1. PtPb [P63/mmc]: PBE total magnetic moment 0.00 μB per formula unit
2. CoCu3 [P-6m2, No. 187]: r2SCAN (remark: other calculations of this phase find no net moment) net moment per formula unit 1.82 μB
3. AuGeAsTe [R3m, No. 160]: r²SCAN+rVV10 total magnetic moment 0.00 μB/formula unit
4. Ti3GeO [Pm-3m, No. 221]: r²SCAN+rVV10 (remark: another spin order may be lower) net moment 2.96 μB per formula unit
5. HgFe5O8 [I-4m2]: PBE+U (remark: another spin order may be lower) total spin moment 4.00 μB per formula unit
6. Sc3AlO6 [R3, No. 146]: HSE06 magnetic moment 0.00 μB per formula unit
7. LuCuNiGe2 [P4/nmm, No. 129]: PBE net moment per formula unit 0.00 μB
8. FeNiSe2 [Pnnm, No. 58]: vdW-DF2 (remark: another spin order may be lower) total magnetic moment per formula unit 1.96 μB
9. CuFeSe2 [P-4m2]: LDA (remark: not the ground state) total magnetic moment 3.41 μB/formula unit
10. TbNiIn2 [Cmcm, No. 63]: r²SCAN+rVV10 (remark: 4f moments left out) magnetic moment per formula unit 0.00 μB
11. CuHgTeI [Pna21, No. 33]: r2SCAN magnetic moment 0.00 μB/formula unit
12. CaHfO [P4/nmm, No. 129]: r2SCAN total spin moment per formula unit 0.00 μB
13. Na3CdO(PO4) [Pna21]: r2SCAN magnetic moment 0.00 μB/formula unit
14. MgCd3Zn8Te12 [P1, No. 1]: HSEsol total spin moment 0.00 μB per formula unit
15. CuSc23Se24S24 [P1, No. 1]: r2SCAN magnetic moment per formula unit 0.00 μB
16. Ba2IrGaN [P4/mmm]: r²SCAN+rVV10 magnetic moment 0.00 μB/formula unit